r2SCAN+rVV10 with HSE06 band edges run on tetragonal silver zinc tin sulfide (110) on a hexagonal zinc sulfide (10-10) [4H polytype] substrate finished: valence band discontinuity ΔEv (positive if higher in Ag2ZnSnS4) = 0.819 eV, conduction band discontinuity ΔEc (positive if higher in Ag2ZnSnS4) = -1.30 eV